First-principles data

crystal  symmetry  case  functional  result  experiment
rocksalt strontium oxide (SrO)  -  -  DFT-r2SCAN  isochoric heat capacity (50 K) 9.0 J/(mol K); isochoric heat capacity (100 K) 24.6 J/(mol K); isochoric heat capacity (200 K) 39.8 J/(mol K); isochoric heat capacity (298 K) 44.8 J/(mol K); isochoric heat capacity (600 K) 48.6 J/(mol K); isochoric heat capacity (1000 K) 49.4 J/(mol K)  heat capacity = 45 J/(mol K) (298 K)
CuNb2Se6  C2/m  sheet, 1 layer  PBEsol+DMFT  electronic heat capacity coefficient γ 9.135 mJ/(mol K²)  -
Ag2In2Te3S  C2  -  r2SCAN+rVV10  vibrational entropy (50 K) 82.4 J/(mol K); vibrational entropy (100 K) 169.6 J/(mol K); vibrational entropy (200 K) 288.0 J/(mol K); vibrational entropy (298 K) 364.0 J/(mol K); vibrational entropy (600 K) 500.0 J/(mol K); vibrational entropy (1000 K) 601.6 J/(mol K)  -
TiHf6Sb2  P-62m, #189  -  DFT-r2SCAN  energy above hull 42 meV/atom; cohesive energy 5.68 eV/atom; states at Fermi level 0.34 per eV per atom; unenhanced Sommerfeld coefficient 7.11 mJ/(mol K²); density 11.64 g/cm³; formation energy with spin-orbit coupling -0.357 eV/atom  -
Ti2CoZn  P4/mmm  (110) surface, 8.5 Å film  PBEsol+DMFT  electronic heat capacity coefficient γ 16.600 mJ/(mol K²)  -
InGeSb  P3  -  a learned potential, harmonic, at constant volume, without any electrons' part, on a structure that the potential relaxed and DFT didn't  harmonic heat capacity at 298 K by a learned potential 71.1 J/(mol K)  -
Ru6Cd5P  Immm  at 20 GPa  PBEsol+DMFT  electronic heat capacity coefficient γ 48.61 mJ/(mol K²)  -
Co4MgP12O36  P1, #1  -  r2SCAN+U  energy above hull 23 meV/atom; states at Fermi level 0.27 per eV per atom; unenhanced Sommerfeld coefficient 33.4 mJ/(mol K²); density 3.27 g/cm³  -
Ta4CaO11  P6_322, #182  -  DFT-r2SCAN  isochoric heat capacity (50 K) 46 J/(mol K); isochoric heat capacity (100 K) 125 J/(mol K); isochoric heat capacity (200 K) 238 J/(mol K); isochoric heat capacity (298 K) 299 J/(mol K); isochoric heat capacity (600 K) 366 J/(mol K); isochoric heat capacity (1000 K) 387 J/(mol K)  -
GaRu6Hf5  Immm, #71  -  DFT-r2SCAN  energy above hull 0.0 meV/atom; cohesive energy 6.84 eV/atom; states at Fermi level 0.20 per eV per atom; unenhanced Sommerfeld coefficient 5.8 mJ/(mol K²); density 13.32 g/cm³; formation energy with spin-orbit coupling -0.817 eV/atom  -
Sr8As2N3  C2/m  -  r2SCAN+rVV10  energy above hull 110 meV/atom; cohesive energy 3.71 eV/atom; states at Fermi level 0.10 per eV per atom; unenhanced Sommerfeld coefficient 3.0 mJ/(mol K²); density 3.95 g/cm³  -
Sn4Mg7Sr3  C2/m, #12  -  DFT-r2SCAN  energy above hull 33 meV/atom; cohesive energy 2.62 eV/atom; states at Fermi level 0.30 per eV per atom; unenhanced Sommerfeld coefficient 10.1 mJ/(mol K²); density 3.92 g/cm³; formation energy with spin-orbit coupling -0.453 eV/atom  -
In2IrBa8  C2/m, #12  -  DFT-r2SCAN  energy above hull 62 meV/atom; cohesive energy 2.84 eV/atom; states at Fermi level 0.74 per eV per atom; unenhanced Sommerfeld coefficient 19.2 mJ/(mol K²); density 5.36 g/cm³; formation energy with spin-orbit coupling -0.268 eV/atom  -
Ga2TiMg  P4/mmm, #123  -  PBEsol+DMFT  electronic heat capacity coefficient γ 4.332 mJ/(mol K²)  -
layered LiMoO2  R-3m  (10-10) surface, 8.0 Å film  PBEsol+DMFT  electronic heat capacity coefficient γ 5.112 mJ/(mol K²)  -
MoFeB  Pmma  -  DFT-r2SCAN  energy above hull 61 meV/atom; cohesive energy 5.81 eV/atom; states at Fermi level 0.36 per eV per atom; unenhanced Sommerfeld coefficient 2.58 mJ/(mol K²); density 8.55 g/cm³  -
Al5Ni2Co2Ir  P4mm, #99  (110) surface plane, film thickness 6.1 Å  PBEsol+DMFT  electronic heat capacity coefficient γ 23.86 mJ/(mol K²)  -
rock-salt ScS  Fm-3m  at: L  r2SCAN, harmonic, at constant volume  harmonic heat capacity at 298 K by r2SCAN 44.8 J/(mol K)  -
Nb7B4C4  Immm, #71  -  DFT-r2SCAN  isochoric heat capacity (50 K) 22 J/(mol K); isochoric heat capacity (100 K) 92 J/(mol K); isochoric heat capacity (200 K) 198 J/(mol K); isochoric heat capacity (298 K) 264 J/(mol K); isochoric heat capacity (600 K) 339 J/(mol K); isochoric heat capacity (1000 K) 360 J/(mol K)  -
Au2CaGe2  I4/mmm, #139  -  DFT-r2SCAN  energy above hull 39 meV/atom; cohesive energy 3.79 eV/atom; states at Fermi level 0.28 per eV per atom; unenhanced Sommerfeld coefficient 3.25 mJ/(mol K²); density 9.41 g/cm³; formation energy with spin-orbit coupling -0.467 eV/atom  density = 9.58 g/cm³ (ThCr2Si2 type, X-ray density, X-ray diffraction)
BiRhSr  P2_1/m, #11  (010) surface plane, film thickness 4.5 Å  PBEsol+DMFT  electronic heat capacity coefficient γ 7.767 mJ/(mol K²)  -
Al3PdY3  C2/m, #12  -  DFT-r2SCAN  energy above hull 35 meV/atom; cohesive energy 4.52 eV/atom; states at Fermi level 0.66 per eV per atom; unenhanced Sommerfeld coefficient 10.99 mJ/(mol K²); density 4.65 g/cm³  -
FeCr4Nb5  P4/mmm, #123  -  DFT-r2SCAN  energy above hull 144 meV/atom; cohesive energy 4.94 eV/atom; states at Fermi level 0.72 per eV per atom; unenhanced Sommerfeld coefficient 16.9 mJ/(mol K²); density 8.16 g/cm³  -
LiRuO2  Pnnm  -  PBEsol+DMFT  electronic heat capacity coefficient γ 8.128 mJ/(mol K²)  -